Simulation summary

Zn<sub>3</sub>SiSe in No. 156 by DFT (LDA) => conventional cell volume (Z = 1) 90.59 Å³
NbAsP in No. 12 by PET-OMAD-S (machine-learned potential) => conventional cell volume (12 atoms) 201.8 Å³
Sr3MgSn6 in R-3c by DFT (r2SCAN) => conventional cell volume (hexagonal axes, 60 atoms) 1831 Å³, volume per atom 30.51 Å³
cubic SiB<sub>6</sub> by HSE06+D3 (remark: D3 may have made this false) => conventional cell volume (Z = 1) 68.04 Å³